{"compound": "Ba2HfTiSe6", "space_group": "Cm", "method": "r²SCAN+rVV10", "conventional cell volume (20 atoms) [Å³]": 543.2, "volume per atom [Å³]": 27.16}
{"compound": "MgScNO", "space_group": "P4/mmm", "method": "WC", "conventional cell volume [Å³]": 41.90, "number of formula units Z": 1}
{"compound": "monoclinic Zr4C3", "space_group": "C2/m", "method": "r²SCAN", "conventional cell volume (Z = 2) [Å³]": 208.6}
{"compound": "orthorhombic CaY2S4", "space_group": "Imma", "method": "r²SCAN", "conventional cell volume [Å³]": 708.4, "number of formula units Z": 4, "volume per atom [Å³]": 25.30}